Computed values

Within r2SCAN, orthorhombic AgTaO3 [Cmcm] is found to have an energy spacing of the two uppermost valence bands of 0.00 eV.
Y2Ge2O7 [P-1] was studied in r2SCAN, where its energy spacing of the two uppermost valence bands equals 0.03 eV.
Pb4GeTeS4 [R3m, rhombohedral] was studied in r2SCAN+rVV10, where its energy spacing of the two uppermost valence bands equals 0.53 eV.
Within r2SCAN+rVV10, C7H7BrSe [Pna21] is found to have an energy spacing of the two uppermost valence bands of 0.00 eV.